Calculated properties

Calculations on Fe3P6O20 (#20) with r2SCAN+U yield a cell volume V (116 atoms) of 1646 Å³. With r2SCANh, we obtain for WIn15CuSi7O40 (#6) a cell volume V (Z = 1) of 917.8 Å³. Calculations on 6R-tantalum disulfide with r2SCAN+D3(BJ) yield a cell volume V (hexagonal axes, 18 atoms) of 345.4 Å³. Calculations on Ga3In3As4Sb2 (#156) with r2SCAN meta-GGA yield a cell volume V of 332.7 Å³, a number of formula units Z of 1 and a volume per atom of 27.73 Å³. Calculations on AlGaScN3 (#107) with PET-OMAD-S (machine-learned potential) yield a cell volume V of 117.0 Å³ and a number of formula units Z of 2. Calculations on PtRu (#51) with HSE06 hybrid DFT yield a cell volume V (4 atoms) of 56.73 Å³. Calculations on SnZnCu2O4 (#164) with DFT (PBEsol) yield a cell volume V of 104.5 Å³ and a number of formula units Z of 1. Calculations on boron monosulfide (#160) with DFT-LDA yield a cell volume V (hexagonal axes) of 159.3 Å³ and a number of formula units Z of 6. Calculations on Hg4MgSSeTe3 (#8) with r2SCAN+D3(BJ)-ATM yield a cell volume V of 619.8 Å³ and a number of formula units Z of 2. Calculations on CoMg2Zn2O5 (Imm2) with MACE-MPA-0 (machine-learned potential) yield a cell volume V (20 atoms) of 199.9 Å³. Calculations on cesium hexachlororhenate (#225) with DFT (PBEsol) yield a cell volume V of 1065 Å³, a number of formula units Z of 4 and a volume per atom of 29.59 Å³. With r2SCAN meta-GGA, we obtain for AlGaSrSe4 (#125) a cell volume V of 379.5 Å³ and a number of atoms in the cell of 14. Calculations on TcO5P (#85) with r2SCAN meta-GGA yield a cell volume V of 170.8 Å³, a number of formula units Z of 2 and a volume per atom of 12.20 Å³. With DFT (PBEsol), we obtain for Sr2Au2Bi (P4/mbm) a cell volume V (10 atoms) of 276.0 Å³. With HSE06 hybrid DFT, we obtain for Al2MgSe2Te2 (#5) a cell volume V of 407.2 Å³, a number of atoms in the cell of 14 and a volume per atom of 29.09 Å³. Calculations on Ga3Be7Pt8Co2 (#123) with r2SCAN meta-GGA yield a cell volume V (Z = 1) of 234.8 Å³. Calculations on lanarkite (Pb2SO5) with r2SCAN meta-GGA yield a cell volume V of 503.2 Å³ and a number of formula units Z of 4. Calculations on La2SF4 (#166) with r2SCAN meta-GGA yield a cell volume V (hexagonal axes) of 340.0 Å³ and a number of atoms in the cell of 21. With r2SCAN meta-GGA, we obtain for AlAu4Li3 (#139) a cell volume V (Z = 2) of 238.6 Å³. Calculations on Pd3PtZr4Si3Ge (#6) with PET-OMat-S (machine-learned potential) yield a cell volume V of 201.5 Å³ and a number of formula units Z of 1. Calculations on antiperovskite AlLa3C with DFT (PBEsol) yield a cell volume V (5 atoms) of 135.2 Å³. Calculations on V4Ta2CN2 (#5) with DFT (PBEsol) yield a cell volume V of 204.1 Å³, a number of formula units Z of 2 and a volume per atom of 11.34 Å³. Calculations on PbSiN2 (P3m1) with r2SCAN+rVV10 yield a cell volume V of 60.62 Å³, a number of atoms in the cell of 4 and a volume per atom of 15.15 Å³. With N12, we obtain for Cu3V (#225) a cell volume V (16 atoms) of 192.0 Å³. Calculations on CuMn4Cr3F20 (P-1) with r2SCAN+U yield a cell volume V (Z = 1) of 355.6 Å³. Calculations on TiWGe2Si2 (C2) with HSEsol yield a cell volume V (Z = 2) of 170.8 Å³. With r2SCAN+rVV10, we obtain for La2AlCl (I41/amd) a cell volume V (16 atoms) of 462.1 Å³. With r2SCAN meta-GGA, we obtain for scandium monosilicide (#141) a cell volume V of 288.5 Å³ and a number of formula units Z of 8. Calculations on Al6Zr (#225) with HSE06 hybrid DFT yield a cell volume V of 519.8 Å³, a number of formula units Z of 4 and a volume per atom of 18.57 Å³. With optPBE-vdW, we obtain for Hf3S (I-4) a cell volume V of 610.5 Å³ and a number of formula units Z of 8. Calculations on NiCsS (#12) with r2SCAN+rVV10 yield a cell volume V (Z = 4) of 311.9 Å³. Calculations on Sc3RbO5 (#63) with r2SCAN meta-GGA yield a cell volume V of 534.2 Å³ and a number of formula units Z of 4.